Computed values

Formula  Method  Remark  Vibrational entropy at room temperature [k_B per atom]  Zero-point energy (ZPE) [meV/atom]
amorphous Ti86La14 oxide  r2SCAN+rVV10  a learned potential made the glass  2.16  72.1
amorphous Ge17S83  r2SCAN+rVV10  a learned potential made the glass  3.79  43.4
glassy Si0.7Ti0.21Al0.09O1.955  r2SCAN+rVV10  a learned potential made the glass  1.80  97.6
amorphous Al54Y46 oxynitride with 12% N  r2SCAN+rVV10  a learned potential made the glass  2.07  76.6
glassy Si0.88K0.12O1.82  r2SCAN+rVV10  a learned potential made the glass; the cells have voids  1.89  100
glassy AlBSiOxNy (Al:B:Si = 49:39:12, O:N = 65:35)  r2SCAN+rVV10  a learned potential made the glass  1.38  111
glassy Si–C–N (49 at.% Si, 40 at.% C and 11 at.% N, ρ = 2.613 g/cm³)  r2SCAN+rVV10  a learned potential made the glass; the glass is under strong stress  1.34  96.7
melt-quenched amorphous W0.5Nb0.12B0.38  DFT-r2SCAN  a learned potential made the glass  3.05  55.9